| Compound | Symmetry | Theory | Result |
|---|---|---|---|
| MnFe2B4 | Immm | DFT (r2SCAN) | unit cell volume (14 atoms) 110.9 Å³; volume per atom 7.920 Å³ |
| monoclinic CuYSeS | P21/c | r2SCAN+D4 | unit cell volume 310.9 Å³; number of atoms in the cell 16 |